We ran r2SCAN on FeB2 in R-3m and found that its volume of the unit cell (hexagonal axes, Z = 6) is 140.8 Å³.
When hexagonal Laves phase CaMg2 is calculated with r2SCAN+D3, the unit cell volume is 331.3 Å³ and the number of formula units Z is 4.
When Mg3Hf5ZrN3 in Cm is calculated with HISS, the unit cell volume (24 atoms) is 414.0 Å³ and the volume per atom is 17.25 Å³.
We ran PBEsol on RbCsIn2Se4 in P-6m2 and found that its conventional cell volume is 232.0 Å³, its number of atoms in the cell is 8 and its volume per atom is 29.00 Å³.
We ran PBEsol+D3(BJ) on BaCuPS4 in I-4 and found that its cell volume is 335.5 Å³, its number of atoms in the cell is 14 and its volume per atom is 23.96 Å³.
We ran HSE06 on Ti2PoO6 in C2 and found that its unit cell volume (Z = 2) is 225.4 Å³.
We ran PET-MAD-S 1.6 (machine-learned potential) on Sc5CuSe6S2 in R3m and found that its cell volume V (hexagonal axes) is 987.0 Å³, its number of formula units Z is 3 and its volume per atom is 23.50 Å³.
When Ba2CaAl in P4mm is calculated with PBEsol+D3(BJ), the cell volume (4 atoms) is 150.1 Å³.
We ran mBEEF on Mg2Sc6O in Fm-3m and found that its volume of the unit cell is 762.0 Å³ and its number of formula units Z is 4.
When Ba3P in R-3m is calculated with r2SCAN+rVV10, the volume of the unit cell (hexagonal axes, 12 atoms) is 646.7 Å³.
When HfZr7N8 in Fm-3m is calculated with r2SCAN, the volume of the unit cell is 768.0 Å³ and the number of atoms in the cell is 64.
We ran PBEsol on GaNbO4 in C2/m and found that its conventional cell volume is 298.8 Å³ and its number of atoms in the cell is 24.
We ran r2SCAN on Fe5Ni6Ge in Immm and found that its volume of the unit cell (Z = 2) is 272.2 Å³.
We ran r2SCAN+rVV10 on Cu2RuTe3 in Cm and found that its unit cell volume is 2951 Å³ and its number of formula units Z is 24.
When Sr2CuCrO3S in P4/nmm is calculated with HSEsol, the cell volume is 226.2 Å³ and the number of formula units Z is 2.
When NbPd6Ga in P4/mmm is calculated with r2SCAN, the unit cell volume (8 atoms) is 119.7 Å³ and the volume per atom is 14.96 Å³.
When Ba2PtO4 in Pbam is calculated with PBEsol, the conventional cell volume (14 atoms) is 220.5 Å³.
When CoCu8 in I4/mmm is calculated with EAM (force field), the unit cell volume is 211.5 Å³ and the number of formula units Z is 2.
We ran r2SCAN+D4 on CdI2-type SnSe2 and found that its volume of the conventional unit cell (3 atoms) is 79.77 Å³.
When IrPtNi2Al4 in R-3m is calculated with PBEsol, the unit cell volume (hexagonal axes) is 310.5 Å³ and the number of formula units Z is 3.
When SbAlNP in R3m is calculated with PET-OMAD-S (machine-learned potential), the cell volume (hexagonal axes) is 197.2 Å³ and the number of atoms in the cell is 12.
We ran r2SCAN on Cd4Cu3 in I4/mmm and found that its unit cell volume is 232.1 Å³ and its number of atoms in the cell is 14.
When Hf2GaN in P63/mmc is calculated with GAM, the cell volume V (Z = 2) is 124.8 Å³.
We ran vdW-DF2 on CrB-type NiB and found that its unit cell volume (8 atoms) is 68.88 Å³.